DFT results

Compound & Space group & Case & Theory & Remark & Electron effective mass [m₀] & experiment \\
\hline
InAl5P2As4 & P3m1 & -0.5% biaxial strain in the (0001) plane & r2SCAN+D3(BJ) & - & 0.34 & - \\
C28H24N2O4Se4 & P-1, triclinic & - & r2SCAN+D3(BJ) & doubtful & 2.11 & - \\
BaIn2S2Se2 & Cccm, orthorhombic & - & AM05 & - & 0.26 & - \\
ordered HgTe0.25S0.75 & Pmn21, orthorhombic & - & HSE06 + spin-orbit coupling & - & 0.04 & - \\
Tm4Zr3O12 & P-1, triclinic & - & r2SCAN meta-GGA & - & 1.90 & - \\
Ba2CaCr2O6 & I4/mmm, tetragonal & - & r2SCAN+U & - & 0.90 & - \\
Ag2Zn(CO3)2 & R-3, rhombohedral & - & r2SCAN meta-GGA & - & 0.63 & - \\
Ra2SrSc2O6 & I4/mmm, tetragonal & - & r2SCAN meta-GGA & - & 1.50 & - \\
CsKCd2SPo2 & Cm, monoclinic & - & GGA-PBEsol & - & 0.13 & - \\
1T-hafnium disulfide & P-3m1, trigonal & 2D sheet, N = 3 layers & rev-vdW-DF2 & - & 0.44 & - \\
diaspore (AlO(OH)) & Pnma & - & r2SCAN meta-GGA & - & 0.42 & - \\
silica (SiO2) & P21/c, monoclinic & - & r2SCAN meta-GGA & - & 0.56 & SiO2 (amorphous): electron mass = 0.5 m_e (film, tunnelling effective mass, thermally grown thin oxide, Fowler-Nordheim tunnelling) \\
Al4AsSb3 & Pmm2 & - & r2SCAN meta-GGA & - & 0.22 & - \\
Cu2ZrS3 & C2/m & - & r2SCAN meta-GGA & - & 0.82 & - \\
KAu3S2 & P-3m1, trigonal & - & GGA-PBEsol & doubtful: two programs disagree under PBEsol & 0.34 & - \\
ordered RbYTe1.5Se0.5 & P3m1, trigonal & - & r2SCAN+rVV10 & - & 0.54 & - \\
ordered In2SSe1.5Te0.5 & Pm, monoclinic & - & r2SCAN+rVV10 & doubtful: the gap is so narrow that the bands may be inverted & 0.31 & - \\
chlorine (Cl) & Cmce, orthorhombic & [100] axis strained by +2.25%, remaining dimensions unchanged & HSE06+D3 & - & 4.39 & - \\
RbIn2CrF6 & Pnnm, orthorhombic & - & r2SCAN+U & - & 1.30 & - \\
Rb4NiF6 & R-3c, rhombohedral & - & r2SCAN+U & - & 0.98 & - \\
Sr2ZrO2S2 & I4/mmm, tetragonal & - & r2SCAN meta-GGA & - & 0.96 & - \\
Li4CuNF2 & Immm, orthorhombic & - & GGA-PBEsol & - & 0.60 & - \\
zircon gadolinium vanadate & - & - & optB88-vdW+U+SOC & - & 1.17 & - \\
Li2ZnGeTe4 & I-4, tetragonal & - & PBEsol+D3(BJ) & doubtful & 0.59 & - \\
ordered Mg0.25Cd0.5Zn0.25S & P3m1, trigonal & - & r2SCAN meta-GGA & - & 0.20 & - \\
BeZn2SSe2 & Imm2, orthorhombic & - & HLE17 & - & 0.22 & - \\
C11H11N3O & P21, monoclinic & - & r2SCAN+rVV10 & - & 14.00 & - \\
ordered Cd0.25Hg0.5Zn0.25S & I-42m, tetragonal & - & r2SCAN meta-GGA & - & 0.09 & - \\
Ca2HgC3N6 & C2/m & - & mTASK & - & 1.10 & - \\
Ag3SbBr2F6 & C2/m, monoclinic & - & r2SCAN meta-GGA & - & 0.45 & - \\
Au3TaSe4 & P-43m, cubic & - & GGA-PBEsol & doubtful: two programs disagree under PBEsol & 0.17 & - \\
CaMg14FeO16 & P4/mmm, tetragonal & - & r2SCAN+U & - & 43.00 & - \\